DFT results

r²SCAN gives Fe<sub>6</sub>Ni<sub>5</sub>Pd (Cmmm) an E<sub>hull</sub> of 15 meV per atom, an E<sub>coh</sub> of 4.71 eV per atom, a DOS(E<sub>F</sub>) of 0.60 per eV per atom, an unenhanced Sommerfeld coefficient γ of 17.0 mJ/(mol K²) and a theoretical density of 8.78 g/cm³.
r²SCAN predicts that Y<sub>6</sub>Ir<sub>5</sub>Al<sub>7</sub> (P6<sub>3</sub>/mcm) has an E<sub>hull</sub> of 0.0 meV per atom, an E<sub>coh</sub> of 5.73 eV per atom, a DOS(E<sub>F</sub>) of 0.46 per eV per atom, an unenhanced Sommerfeld coefficient γ of 19.6 mJ/(mol K²), a theoretical density of 8.45 g/cm³ and a formation energy with SOC of -0.983 eV per atom.
r²SCAN predicts that LaScPd<sub>2</sub> (R-3m) has an E<sub>hull</sub> of 79 meV per atom, an E<sub>coh</sub> of 4.84 eV per atom, a DOS(E<sub>F</sub>) of 0.76 per eV per atom, an unenhanced Sommerfeld coefficient γ of 7.16 mJ/(mol K²) and a theoretical density of 7.28 g/cm³.
r²SCAN predicts that ordered BaIn<sub>0.5</sub>Al<sub>3.5</sub> (P-4m2) has an E<sub>hull</sub> of 11 meV per atom, an E<sub>coh</sub> of 3.46 eV per atom, a DOS(E<sub>F</sub>) of 0.22 per eV per atom, an unenhanced Sommerfeld coefficient γ of 2.55 mJ/(mol K²) and a theoretical density of 3.93 g/cm³.